Calculated properties

Cs3AlH6 in Fm-3m
functional: r²SCAN shifted to the HSE06 gap
lowest photon energy with direct absorption coefficient α_dir ≥ 10 μm⁻¹: 4.64 eV
direct absorption coefficient at 589 nm: 0.00 per μm
maximum theoretical PV efficiency for a 0.5-micrometer-thick absorber (direct absorption only): 0.0 %

Ca₂VH₆ in No. 225
functional: r²SCAN shifted to the HSE06 gap
lowest photon energy with direct absorption coefficient α_dir ≥ 10 μm⁻¹: 3.45 eV
direct absorption coefficient at 589 nm: 0.00 per μm
maximum theoretical PV efficiency for a 0.5-micrometer-thick absorber (direct absorption only): 2.3 %

BaLaCrTiO₆ in No. 216
functional: r²SCAN+U shifted to the HSE06 gap
lowest photon energy with direct absorption coefficient α_dir ≥ 10 μm⁻¹: 4.16 eV
direct absorption coefficient at 589 nm: 0.00 per μm
maximum theoretical PV efficiency for a 0.5-micrometer-thick absorber (direct absorption only): 0.1 %

ordered Cs₀.₅Li₀.₅PuS₂ in No. 63
functional: r²SCAN+rVV10 shifted to the HSE06 gap
lowest photon energy with direct absorption coefficient α_dir ≥ 10 μm⁻¹: 1.90 eV
direct absorption coefficient at 589 nm: 12 per μm

Cs2NaCrCl6 in Fm-3m
functional: r²SCAN+U+rVV10 shifted to the HSE06 gap
lowest photon energy with direct absorption coefficient α_dir ≥ 10 μm⁻¹: 4.41 eV
direct absorption coefficient at 589 nm: 0.00 per μm
maximum theoretical PV efficiency for a 0.5-micrometer-thick absorber (direct absorption only): 0.0 %

elpasolite Cs₂KYF₆
functional: r²SCAN shifted to the HSE06 gap
lowest photon energy with direct absorption coefficient α_dir ≥ 10 μm⁻¹: 9.79 eV
direct absorption coefficient at 589 nm: 0.00 per μm
maximum theoretical PV efficiency for a 0.5-micrometer-thick absorber (direct absorption only): 0.0 %

Cs₂KCmCl₆ in No. 225
functional: r²SCAN+rVV10 shifted to the HSE06 gap
lowest photon energy with direct absorption coefficient α_dir ≥ 10 μm⁻¹: 6.43 eV
direct absorption coefficient at 589 nm: 0.00 per μm
maximum theoretical PV efficiency for a 0.5-micrometer-thick absorber (direct absorption only): 0.0 %